DFT results

Within r2SCAN+rVV10, MoTeSe [P-3m1] is found to have a bulk modulus of 44 GPa.

Within r²SCAN, VPaAgS$_4$ [No. 74] is found to have a sizes of spin moments (with spin-orbit coupling, V) of 2.16 μB.